{"compound": "MoGaO₂", "space_group": "R-3m, #166", "method": "PBEsol+DMFT", "Sommerfeld coefficient γ [mJ/(mol K²)]": 2.884}
{"compound": "Y3TiO", "space_group": "Pm-3m", "method": "PBEsol+DMFT", "Sommerfeld coefficient γ [mJ/(mol K²)]": 21.230}
{"compound": "WMn₂Ga", "space_group": "Fm-3m, #225", "method": "PBEsol+DMFT", "Sommerfeld coefficient γ [mJ/(mol K²)]": 26.668}
{"compound": "RuInPb", "space_group": "Imma, #74", "method": "PBEsol+DMFT", "Sommerfeld coefficient γ [mJ/(mol K²)]": 5.607}
{"compound": "V₄N₃", "space_group": "Fmmm, #69", "method": "PBEsol+DMFT", "Sommerfeld coefficient γ [mJ/(mol K²)]": 16.275}
{"compound": "Sc₂Co₃Cu₂Au₂", "space_group": "Fmm2, #42", "method": "PBEsol+DMFT", "Sommerfeld coefficient γ [mJ/(mol K²)]": 68.094}
{"compound": "BaVCoP₂", "space_group": "I-4m2, #119", "method": "PBEsol+DMFT", "Sommerfeld coefficient γ [mJ/(mol K²)]": 24.070}
{"compound": "Nb₃Co₂Al₃", "space_group": "P-62m, #189", "system": "in the unit cell of Nb₃Co₂In₃", "method": "PBEsol+DMFT", "Sommerfeld coefficient γ [mJ/(mol K²)]": 36.216}
{"compound": "TiHg", "space_group": "Pmma, #51", "method": "PBEsol+DMFT", "Sommerfeld coefficient γ [mJ/(mol K²)]": 9.438}
{"compound": "TiTaMg₂", "space_group": "P4/mmm, #123", "system": "in the unit cell of TiTaIn₂", "method": "PBEsol+DMFT", "Sommerfeld coefficient γ [mJ/(mol K²)]": 21.760}
{"compound": "Co₂CuAl₃(110) surface", "space_group": "P4/mmm, #123", "system": "film thickness 4.0 Å", "method": "PBEsol+DMFT", "Sommerfeld coefficient γ [mJ/(mol K²)]": 28.404}
{"compound": "K₂HfRuO₆", "space_group": "Fm-3m, #225", "system": "in the unit cell of K₂NbRuO₆", "method": "PBEsol+DMFT", "Sommerfeld coefficient γ [mJ/(mol K²)]": 29.52}